DFT results

According to DFT-PBEsol, tetragonal In2AlAs2Sb in I-4m2 has a volume of 28.2 Å³/atom.